r²SCAN+rVV10 run on La4H9 (I4/mmm) finished: degree of current spin polarization (negative when minority-spin dominated) = 0.0 %, root mean square Fermi velocity = 4.21 10⁵ m/s, smallest principal plasma frequency = 1.78 eV, resistivity scaling figure of merit ρ_0 × λ = 28.6 10⁻¹⁶ Ω m², ρλ along the best axis = 22.2 10⁻¹⁶ Ω m², ρλ figure of merit along the least favorable axis = 67.3 10⁻¹⁶ Ω m²
DFT (PBEsol) run on Ga3Rh (Pm-3m) finished: lowest Γ-point phonon frequency excluding acoustic modes (imaginary reported as negative) = 26.03 1/cm